Simulation summary

Task: estimate the SevenNet-l3i5 (machine-learned potential) result for W$_{3}$Ge (Pm$\bar{3}$n, cubic).
Answer: lowest zone-centre optic mode frequency (negative when imaginary) 72.52 cm^-1

Q: What does r²SCAN give for Ta$_{2}$VB$_{6}$ (P6/mmm, hexagonal)?
A: The local magnetic moment on V is 1.11 μ_B.